Computed values

| crystal | space group | functional | result |
|---|---|---|---|
| TiCoGe | P31m, #157 | DFT (PBEsol) | unit cell volume 119.4 Å³; number of atoms in the cell 9 |
| LiIr | P-6m2, #187 | PET-OMAD-S (machine-learned potential) | unit cell volume (Z = 1) 26.26 Å³; volume per atom 13.13 Å³ |
| Gd3MgO | Pm-3m | r2SCAN+rVV10 | unit cell volume 115.4 Å³; number of atoms in the cell 5 |
| LuIn3 | Pm-3m | DFT-LDA | unit cell volume (4 atoms) 88.36 Å³ |
| As8S16 | P4 | r2SCAN+D4 | unit cell volume (Z = 1) 862.1 Å³ |
| Mg15SnSe8S8 | Fmm2, #42 | r2SCANh | unit cell volume 3183 Å³; number of atoms in the cell 128; volume per atom 24.87 Å³ |
| ordered BaSe0.5Te0.5 | R-3m, #166 | DFT (r2SCAN) | unit cell volume (hexagonal axes) 482.8 Å³; number of atoms in the cell 12 |
| Cs2WBr6 | Fm-3m | r2SCAN+rVV10 | unit cell volume (36 atoms) 1210 Å³ |
| Fe6AlSi | P4/mmm | DFT (PBEsol) | unit cell volume (8 atoms) 90.70 Å³ |
| oldhamite (CaS) | - | PET-MAD-S 1.6 (machine-learned potential) | unit cell volume (Z = 4) 185.8 Å³; volume per atom 23.22 Å³ |
| BaSrMnWO6 | F-43m, #216 | hybrid DFT (HSE06) | unit cell volume 536.4 Å³; number of atoms in the cell 40 |
| Pt2AgCu3 | P4/mmm | DFT (PBEsol) | unit cell volume (Z = 1) 80.89 Å³; volume per atom 13.48 Å³ |
| Ti2NbAu2B4 | C2/m, #12 | DFT (r2SCAN) | unit cell volume 848.9 Å³; number of formula units Z 8 |
| CdHg2 | P6/mmm, #191 | rVV10 | unit cell volume (Z = 1) 77.38 Å³ |
| Ca3AlP3 | Pnma | DFT (r2SCAN) | unit cell volume (Z = 4) 638.4 Å³ |
| C3F3BrN2S3 | P2_1/m, #11 | rVV10 | unit cell volume 424.2 Å³; number of formula units Z 2 |